DFT results

[DFT-PBE] tetragonal YZn12 intermetallic (space group I4/mmm): volume of the conventional unit cell = 409.0 Å³, number of atoms in the cell = 26